{"formula": "kilchoanite (tricalcium disilicate)", "xc": "r²SCAN, static, by perturbation theory", "maximum static SHG coefficient for parallel polarizations [pm/V]": 0.46, "static powder d_eff [pm/V]": 0.215}